Formula; Space group; Case; Method; Remark; Result
Na2SrVO(PO4)2; Pnma; -; r²SCAN+U shifted to the HSE06 gap; -; "n∞ 1.70; high-frequency dielectric constant 2.88; index of refraction n for 589 nm light 1.72; zero-frequency electronic birefringence Δn(0) 0.084; refractive-index anisotropy at 589 nm 0.090; Abbe value 48"
LiNbO2 (lithium niobite); P63/mmc, #194; (10-10) plane strained biaxially by -1%; PET-OMat-S+D3(BJ) (machine-learned potential); -; "strain energy Es 2.297 meV/atom; average in-plane stress (tensile positive) -3.862 GPa"
rock salt barium telluride; -; -; r²SCAN+rVV10; -; CBM effective mass 0.38 m0
Hf3Co2IrGa3; P-62m, #189; -; r2SCAN; -; "zz component of the Co electric-field-gradient tensor in its principal axis system 8.44 ×10²¹ V/m²; (Vxx − Vyy)/Vzz at the Co site 0.00"
ErCo(CN)6; P63/mmc, #194; -; r2SCAN; -; "root mean square atomic displacement (N, ∥ c, 298 K) 0.141 angstrom; rms displacement of N perpendicular to c at 298 K 0.171 angstrom"
Mo5Sb4; I4/m, #87; -; r2SCAN; -; elastic constant C16 21.8 GPa
HfMn2Ni9; P4/mmm; -; r2SCAN; -; bulk modulus K 186 GPa
AcRhTcO6; P312, #149; -; r²SCAN shifted to the HSE06 gap; -; "index of refraction at 589 nm for light polarized perpendicular to the c-axis 1.76; nc(589 nm) 2.39"
PdPtB; Pmn21, #31; -; r2SCAN; -; "450 nm reflectance 44 %; 550 nm reflectance 48 %; 633 nm reflectance 47 %; 650 nm reflectance 47 %"
La2MgO4; Pbcm, #57; -; r2SCAN; without LO-TO splitting; highest optical phonon frequency at Γ 613 cm-1
C16H24CoN2O14S2; P-1; -; r²SCAN+rVV10; -; spontaneous magnetization 0.063 T
Al0.72La0.28O1.5 glass; -; -; r²SCAN+rVV10; a learned potential made the glass; mass density 4.29 g/cm3
ordered YMg1.5Zn1.5; R3m, #160; -; r2SCAN; -; "elastic constant C11 113 GPa; elastic constant C12 38.0 GPa; elastic constant C13 22.6 GPa; elastic constant C33 126 GPa; elastic constant C44 33.5 GPa; elastic constant C14 -10.5 GPa"
SrAs2O6; P-31m, #162; (10-11) face; r2SCAN; about 0.6 eV less on a face of like energy; "surface χ (semilocal DFT) 3.44 eV; VBM depth below vacuum (semi-local functional) 7.96 eV"
ZnAs2 (zinc diarsenide); P-3m1, #164; -; optPBE-vdW; -; maximum zone-centre phonon frequency ω_max of the modelled cell 183.6 cm-1
trigonal selenium; -; -; optB88-vdW; doubtful: it relaxed to a cell whose proportions differ from the given one's by over 8%; lowest zone-center optical phonon frequency (negative if imaginary) 114.3 cm-1
bulk Janus 2H-molybdenum sulfide selenide; -; interstitial Se (Se_i), in the growth regime where the defect forms most readily; r²SCAN+rVV10 with HSE06 band edges; -; "ΔEf(q = +2) with the Fermi energy at the VBM 3.91 eV; ΔEf(q = +1) with the Fermi energy at the VBM 4.24 eV; ΔEf(q = 0) with the Fermi energy at the VBM 3.81 eV; ΔEf(q = -1) with the Fermi energy at the VBM 5.16 eV; ΔEf(q = -2) with the Fermi energy at the VBM 6.17 eV"
YTe3 (yttrium tritelluride); Cmcm, #63; -; PBEsol + spin-orbit coupling; -; "dimensionless electron–phonon coupling (EPC) strength λ 0.35; relative contribution of the three lowest phonon branches to λ 13 %; Tc 0.00 K; anisotropic superconducting transition temperature 0.19 K; electronic heat capacity coefficient renormalised by electron-phonon coupling 3.2 mJ/(K² mol of formula units); DOS at EF summed over both spin channels 0.25 per eV per atom"
Y3Ag2In9; Immm, #71; -; r2SCAN; -; "free-carrier plasma frequency 3.72 eV; Fermi velocity vF (rms) 5.63 ×10⁵ m/s; ρ·λ 21.8 ×10⁻¹⁶ Ω m²; min. plasma freq. 2.94 eV; largest principal value of ωp 4.14 eV; resistivity × MFP along the best axis 17.4 ×10⁻¹⁶ Ω m²"
SrZn(CO3)2; R-3, #148; mobile holes (h⁺); r²SCAN + spin-orbit coupling; -; "(PF/τ)_max (300 K) 20 ×10¹⁰ W/(m K² s); (PF/τ)_max (600 K) 29 ×10¹⁰ W/(m K² s); (PF/τ)_max (900 K) 32 ×10¹⁰ W/(m K² s)"
VW4Si10; I4/mmm, #139; -; r2SCAN; -; "plasma frequency along the a axis 3.0 eV; plasma frequency ωp along c 2.1 eV"
LaPd3(100) (Pm-3m) on an AlNbO4(001) (C2/m) substrate; -; -; r²SCAN+rVV10 with HSE06 band edges; this method failed a lab check: a barrier's change between two metals on one substrate; "Schottky barrier height for electrons 0.96 eV; Schottky barrier height for holes 4.16 eV"
Ba3Sb2O; Pbam, #55; neutral O vacancy (VO), μ_O at the O-rich limit; r²SCAN+rVV10; -; "ΔEf without atomic relaxation 5.73 eV; net magnetic moment change Δμ 1.9 Bohr magnetons"
HfZrO4; Pc; Al on Zr's site next to Si on Hf's site, an ordered alloy; r2SCAN; "some electrons of Al_Zr–Si_Hf(-2) may be the host's own; some electrons of Al_Zr–Si_Hf(-3) may be the host's own"; (-3/-2) triple acceptor level above the valence band 4.58 eV
Zr8C4O3; C2/m, #12; interstitial N atom (N_i); PBEsol; -; change in total magnetic moment of the cell on adding one N atom 0.00 Bohr magnetons
Ag2Nb4O11; Cc; -; r2SCAN; -; "formation energy relative to the convex hull 4 meV/atom; atomization energy per atom 6.11 eV/atom; ρ 6.09 g/cm3"
Ti3Cu4; I4/mmm, #139; -; SCAN; -; magnetic moment per atom 0.06 μB/atom
Li2ZrI6; R-3, #148; -; rVV10; -; volume 34.0 Å³ per atom
KSc(SeO4)2; C2/m, #12; -; r²SCAN shifted to the HSE06 gap; -; "E_onset (direct absorption, α = 1/μm) 6.37 eV; computed absorption edge offset above Eg 0.57 eV; E_onset (direct absorption, α = 10/μm) 6.94 eV; α_dir(589 nm) 0.00 per μm; ideal solar conversion efficiency of a 0.5 micron thick PV cell without phonon-assisted absorption 0.0 %"
C13H9AgN4O3; Cc, #9; -; r²SCAN+rVV10; -; "formation energy relative to the convex hull 376 meV/atom; atomization energy per atom 5.10 eV/atom; ρ 2.14 g/cm3"
Mn3Co2; R-3m; -; r2SCAN; -; "free-carrier plasma frequency 2.61 eV; Fermi velocity vF (rms) 2.07 ×10⁵ m/s; ρ·λ 16.9 ×10⁻¹⁶ Ω m²; min. plasma freq. 2.24 eV; largest principal value of ωp 2.78 eV; resistivity × MFP along the best axis 15.6 ×10⁻¹⁶ Ω m²"
VRuGe; P-6m2; on the lattice of NbRuGe; r2SCAN; -; lowest zone-center optical phonon frequency (negative if imaginary) 87.28 cm-1